Calculated properties

## Ca3UN4 (space group I4/mmm, No. 139)
GGA-PBE results
total spin moment per formula unit: 0.00 μB

## double perovskite Ba2CaIrO6
GGA-PBE results
total spin moment per formula unit: 0.00 μB

## MoCr2Pt9 (space group P4/mmm)
r²SCAN results
total spin moment per formula unit: 7.45 μB

## Ag3Mn3VSe8 (space group R-3m)
PBEsol+SOC results
total spin moment per formula unit: 13.00 μB

## Na2PaHfSe4 (space group P2/m)
r²SCAN results
total spin moment per formula unit: 0.00 μB

## NaLaRuTaO6 (space group F-43m)
revTPSS results
remark: another spin order may be lower
total spin moment per formula unit: 1.02 μB

## Fe4Co3Mn (space group Pmmm, No. 47)
GGA-PBEsol results
remark: doubtful; another spin order may be lower
total spin moment per formula unit: 5.99 μB

## MnPdNi2 (space group I4/mmm)
SCAN results
remark: another spin order may be lower
total spin moment per formula unit: 5.54 μB